Computed values

compound, symmetry, theory, result
tetragonal intermetallic Co₂Ir₄GaAl, P4/mmm, MACE-MPA-0 (machine-learned potential), cell volume (8 atoms) 107.2 Å³
tetragonal Ge₃Sn, P4̄m2, DFT-LDA, unit-cell volume 101.4 Å³; number of formula units Z 1
Cu2CdSnTe4, I-4, r2SCAN meta-GGA, conventional cell volume 483.5 Å³; number of formula units Z 2
Pd3Cu, Pmm2, r2SCAN meta-GGA, volume of the unit cell 56.89 Å³; number of formula units Z 1; volume per atom 14.22 Å³
hexagonal intermetallic Cu₂Cd, P6₃/mmc, PET-MAD-S 1.6 (machine-learned potential), unit cell volume 343.4 Å³; number of formula units Z 8; volume per atom 14.31 Å³
CsCl-type HfRh, -, r2SCAN meta-GGA, unit cell volume (2 atoms) 34.30 Å³
MgSb2, P21/m, DFT (PBEsol), unit-cell volume 155.7 Å³; number of atoms in the cell 6
C3H5N7O2, Cc, r²SCAN+rVV10, cell volume V 632.4 Å³; number of atoms in the cell 68